r2SCAN+rVV10 gives PbLaAgTe3 [P21/m, no. 11] a principal component of the electric field gradient at the silver site of 1.87 ×10²¹ V/m², a quadrupole asymmetry parameter for silver of 0.48, a principal component of the electric field gradient at the lead site of -11.8 ×10²¹ V/m², a quadrupole asymmetry parameter for lead of 0.21, a principal component of the electric field gradient at the lanthanum site of -5.56 ×10²¹ V/m² and a quadrupole asymmetry parameter for lanthanum of 0.20.

r2SCAN+rVV10 gives C10H17NO3S [P-1, no. 2] a principal component of the electric field gradient at the nitrogen site of 2.04 ×10²¹ V/m², a quadrupole asymmetry parameter for nitrogen of 0.18, a size of the N NMR quadrupolar coupling CQ of 1.01 MHz, a highest N NQR frequency of 0.803 MHz, a principal component of the electric field gradient at the sulfur site of -0.89 ×10²¹ V/m² and a quadrupole asymmetry parameter for sulfur of 0.08.

r²SCAN predicts that LaHfIn6 [P4/mmm, no. 123] has a principal component of the electric field gradient at the lanthanum site of 4.95 ×10²¹ V/m², a quadrupole asymmetry parameter for lanthanum of 0.00, a size of the La NMR quadrupolar coupling CQ of 24.6 MHz, a highest La NQR frequency of 5.28 MHz, a principal component of the electric field gradient at the hafnium site of -10.0 ×10²¹ V/m² and a quadrupole asymmetry parameter for hafnium of 0.00.

r²SCAN gives CuSb2S4 [Fd-3m, no. 227] a principal component of the electric field gradient at the copper site of 0.00 ×10²¹ V/m², a principal component of the electric field gradient at the antimony site of -2.69 ×10²¹ V/m², a quadrupole asymmetry parameter for antimony of 0.00, a size of the Sb NMR quadrupolar coupling CQ of 35.3 MHz, a highest Sb NQR frequency of 10.6 MHz and a principal component of the electric field gradient at the sulfur site of 4.73 ×10²¹ V/m².

r²SCAN predicts that ordered Hf0.25Ti0.75Ru [Pmmm, no. 47] has a principal component of the electric field gradient at the hafnium site of -1.69 ×10²¹ V/m², a quadrupole asymmetry parameter for hafnium of 0.09, a size of the Hf NMR quadrupolar coupling CQ of 138 MHz and a highest Hf NQR frequency of 29.5 MHz.

r2SCAN+rVV10 predicts that C38H30Cl2O2P2Ru [P-1, no. 2] has a principal component of the electric field gradient at the oxygen site of -2.19 ×10²¹ V/m², a quadrupole asymmetry parameter for oxygen of 0.42, a size of the O NMR quadrupolar coupling CQ of 1.35 MHz, a highest O NQR frequency of 0.393 MHz, a principal component of the electric field gradient at the chlorine site of 21.5 ×10²¹ V/m² and a quadrupole asymmetry parameter for chlorine of 0.12.

r²SCAN gives CaMgOS [Pca21, no. 29] a principal component of the electric field gradient at the sulfur site of -1.24 ×10²¹ V/m², a quadrupole asymmetry parameter for sulfur of 0.46, a size of the S NMR quadrupolar coupling CQ of 2.09 MHz and a highest S NQR frequency of 1.08 MHz.

r²SCAN gives ZnAl4O7 [C2/c, no. 15] a principal component of the electric field gradient at the zinc site of 8.43 ×10²¹ V/m², a quadrupole asymmetry parameter for zinc of 0.50, a size of the Zn NMR quadrupolar coupling CQ of 24.9 MHz and a highest Zn NQR frequency of 7.15 MHz.

r²SCAN predicts that ScHf2NiCu2Al3 [Amm2, no. 38] has a principal component of the electric field gradient at the copper site of -3.57 ×10²¹ V/m², a quadrupole asymmetry parameter for copper of 0.48, a size of the Cu NMR quadrupolar coupling CQ of 19.0 MHz and a highest Cu NQR frequency of 9.84 MHz.

r2SCAN+rVV10 gives K3MnU2Se6 [C2/m, no. 12] a principal component of the electric field gradient at the manganese site of 0.47 ×10²¹ V/m², a quadrupole asymmetry parameter for manganese of 0.14, a size of the Mn NMR quadrupolar coupling CQ of 3.77 MHz and a highest Mn NQR frequency of 1.13 MHz.

r²SCAN predicts that BaRu2Ga2B [P4/mmm, no. 123] has a principal component of the electric field gradient at the boron site of 1.92 ×10²¹ V/m², a quadrupole asymmetry parameter for boron of 0.00, a size of the B NMR quadrupolar coupling CQ of 1.88 MHz and a highest B NQR frequency of 0.941 MHz.

r2SCAN+rVV10 predicts that Sb2Te2S [Pnma] has a principal component of the electric field gradient at the sulfur site of -14.5 ×10²¹ V/m², a quadrupole asymmetry parameter for sulfur of 0.62, a size of the S NMR quadrupolar coupling CQ of 24.3 MHz and a highest S NQR frequency of 12.9 MHz.

r²SCAN gives In3Ga4Sn2 [P-1, no. 2] a principal component of the electric field gradient at the tin site of 5.39 ×10²¹ V/m² and a quadrupole asymmetry parameter for tin of 0.30.

r²SCAN gives ScHfIr6 [P4/mmm, no. 123] a principal component of the electric field gradient at the scandium site of 0.02 ×10²¹ V/m².

r2SCAN+rVV10 predicts that C18H10N2S2 [Pmn21, no. 31] has a principal component of the electric field gradient at the nitrogen site of -9.39 ×10²¹ V/m², a quadrupole asymmetry parameter for nitrogen of 0.28, a size of the N NMR quadrupolar coupling CQ of 4.64 MHz and a highest N NQR frequency of 3.80 MHz.

r²SCAN gives SrMgGa [P4/nmm, no. 129] a principal component of the electric field gradient at the strontium site of 1.92 ×10²¹ V/m², a quadrupole asymmetry parameter for strontium of 0.00, a size of the Sr NMR quadrupolar coupling CQ of 14.1 MHz, a highest Sr NQR frequency of 2.36 MHz, a principal component of the electric field gradient at the magnesium site of 0.26 ×10²¹ V/m² and a quadrupole asymmetry parameter for magnesium of 0.00.

r2SCAN+rVV10 gives RbRe2O2F9 [P2/c, no. 13] a principal component of the electric field gradient at the rubidium site of 0.40 ×10²¹ V/m², a quadrupole asymmetry parameter for rubidium of 0.77, a size of the Rb NMR quadrupolar coupling CQ of 1.30 MHz, a highest Rb NQR frequency of 0.709 MHz, a principal component of the electric field gradient at the rhenium site of 37.1 ×10²¹ V/m² and a quadrupole asymmetry parameter for rhenium of 0.10.

r²SCAN predicts that Y2IrAu3Al4 [P-4m2, no. 115] has a principal component of the electric field gradient at the yttrium site of 3.03 ×10²¹ V/m² and a quadrupole asymmetry parameter for yttrium of 0.56.

r²SCAN gives Ca2Ir3PtGa4 [P-4m2, no. 115] a principal component of the electric field gradient at the calcium site of 0.83 ×10²¹ V/m², a quadrupole asymmetry parameter for calcium of 0.57, a size of the Ca NMR quadrupolar coupling CQ of 0.816 MHz and a highest Ca NQR frequency of 0.169 MHz.

r²SCAN predicts that Sc2Fe3Co [R-3m, no. 166] has a principal component of the electric field gradient at the cobalt site of -5.48 ×10²¹ V/m², a quadrupole asymmetry parameter for cobalt of 0.00, a size of the Co NMR quadrupolar coupling CQ of 55.7 MHz and a highest Co NQR frequency of 11.9 MHz.

r²SCAN predicts that Pd6Au3Zn [P21/m, no. 11] has a principal component of the electric field gradient at the zinc site of 1.05 ×10²¹ V/m², a quadrupole asymmetry parameter for zinc of 0.76, a size of the Zn NMR quadrupolar coupling CQ of 3.11 MHz and a highest Zn NQR frequency of 0.856 MHz.

r2SCAN+rVV10 gives YSc4Sb5 [Immm, no. 71] a principal component of the electric field gradient at the yttrium site of -2.13 ×10²¹ V/m² and a quadrupole asymmetry parameter for yttrium of 0.13.

r2SCAN+rVV10 predicts that CsYbAlTe3 [Cmcm, no. 63] has a principal component of the electric field gradient at the cesium site of 3.11 ×10²¹ V/m², a quadrupole asymmetry parameter for cesium of 0.37, a size of the Cs NMR quadrupolar coupling CQ of 0.258 MHz, a highest Cs NQR frequency of 0.055 MHz, a principal component of the electric field gradient at the aluminum site of -2.02 ×10²¹ V/m² and a quadrupole asymmetry parameter for aluminum of 0.75.

r2SCAN+rVV10 gives C6H6AgN3O5 [P-1, no. 2] a principal component of the electric field gradient at the silver site of -13.0 ×10²¹ V/m² and a quadrupole asymmetry parameter for silver of 0.64.

r²SCAN predicts that Sr2CeHfO6 [P21/c] has a principal component of the electric field gradient at the hafnium site of 4.14 ×10²¹ V/m², a quadrupole asymmetry parameter for hafnium of 0.55, a size of the Hf NMR quadrupolar coupling CQ of 337 MHz and a highest Hf NQR frequency of 70.0 MHz.

r2SCAN+U gives CoPdP2O7 [C2] a principal component of the electric field gradient at the cobalt site of 9.00 ×10²¹ V/m², a quadrupole asymmetry parameter for cobalt of 0.25, a size of the Co NMR quadrupolar coupling CQ of 91.4 MHz, a highest Co NQR frequency of 19.5 MHz, a principal component of the electric field gradient at the phosphorus site of 5.40 ×10²¹ V/m² and a quadrupole asymmetry parameter for phosphorus of 0.48.

r2SCAN+rVV10 gives Cs4Pa3USe12 [Im-3m, no. 229] a principal component of the electric field gradient at the cesium site of -0.20 ×10²¹ V/m², a quadrupole asymmetry parameter for cesium of 0.01, a size of the Cs NMR quadrupolar coupling CQ of 0.017 MHz and a highest Cs NQR frequency of 0.004 MHz.

r²SCAN gives CrNb4C2S4 [P2/m] a principal component of the electric field gradient at the chromium site of -0.80 ×10²¹ V/m², a quadrupole asymmetry parameter for chromium of 0.42, a size of the Cr NMR quadrupolar coupling CQ of 2.91 MHz and a highest Cr NQR frequency of 1.50 MHz.

r2SCAN+U gives CsFe2P5O16 [Pc, no. 7] a principal component of the electric field gradient at the cesium site of 4.80 ×10²¹ V/m², a quadrupole asymmetry parameter for cesium of 0.52, a size of the Cs NMR quadrupolar coupling CQ of 0.399 MHz and a highest Cs NQR frequency of 0.083 MHz.

r²SCAN predicts that CaLaY2In4 [R-3m, no. 166] has a principal component of the electric field gradient at the calcium site of 0.77 ×10²¹ V/m², a quadrupole asymmetry parameter for calcium of 0.00, a size of the Ca NMR quadrupolar coupling CQ of 0.756 MHz, a highest Ca NQR frequency of 0.162 MHz, a principal component of the electric field gradient at the lanthanum site of -3.39 ×10²¹ V/m² and a quadrupole asymmetry parameter for lanthanum of 0.00.

r²SCAN predicts that Y2Ru3Ga4 [Fmmm, no. 69] has a principal component of the electric field gradient at the yttrium site of -3.53 ×10²¹ V/m², a quadrupole asymmetry parameter for yttrium of 0.22, a principal component of the electric field gradient at the gallium site of -7.73 ×10²¹ V/m², a quadrupole asymmetry parameter for gallium of 0.39, a size of the Ga NMR quadrupolar coupling CQ of 32.0 MHz and a highest Ga NQR frequency of 16.4 MHz.

r2SCAN+U gives FePtO4 [Cmmm, no. 65] a principal component of the electric field gradient at the iron site of -2.59 ×10²¹ V/m² and a quadrupole asymmetry parameter for iron of 0.44.